We ran HSE on LaRu$_2$SiGeN (space group I4mm) and found that its cell volume is 198.3 Å³ and its number of formula units Z is 2.
When Lu2BiO2 (space group I4/mmm) is calculated with GGA-PBEsol, the cell volume V (Z = 2) is 186.6 Å³ and the volume per atom is 18.66 Å³.
We ran r²SCAN+rVV10 on BiInSe (space group Pnma) and found that its conventional cell volume (Z = 4) is 367.8 Å³.
We ran SevenNet-l3i5 (machine-learned potential) on Rb$_2$Li$_2$ThO$_4$ (rubidium lithium thorium oxide) (space group C2/m) and found that its unit cell volume is 316.3 Å³, its number of atoms in the cell is 18 and its volume per atom is 17.57 Å³.
We ran HSEsol on SbTe$_5$ (space group P2/m) and found that its volume of the conventional unit cell is 188.5 Å³, its number of atoms in the cell is 6 and its volume per atom is 31.41 Å³.
We ran r²SCAN+rVV10 on La$_2$BrCl$_2$ (space group C2/m) and found that its unit cell volume (20 atoms) is 630.6 Å³.
We ran r²SCAN on lithium metagermanate (Li$_2$GeO$_3$) (space group Cmc2$_1$) and found that its volume of the conventional unit cell is 254.9 Å³, its number of atoms in the cell is 24 and its volume per atom is 10.62 Å³.
We ran r²SCAN on CdY4Zn2Al (space group R-3m) and found that its unit cell volume (hexagonal axes) is 571.5 Å³ and its number of atoms in the cell is 24.